Simulation summary

MoNi3Co2 [P-6m2] was studied in PBEsol (remark: doubtful), where its magneto-crystalline anisotropy energy per atom (positive values indicate an easy axis) equals 0.078 meV/atom and its E$_{MCA}$/V (easy axis positive) equals 1.097 MJ/m³.